[r2SCAN meta-GGA] Fe2ZnGa (space group P4/mmm): highest spin moment in any atom-centred sphere = 2.77 μB, altermagnetic stabilisation energy, min E_other − min EAM = -327 meV per magnetic atom